a-SiO2/a-HfO2 interface with Yb–Sr oxide interlayer (cation ratio 75:25); DFT-r2SCAN (remark: a learned potential made the glass); change in thickness on adding the layer: 2.51 angstrom; formation energy E_f per cation (crystalline oxide reference): -0.170 eV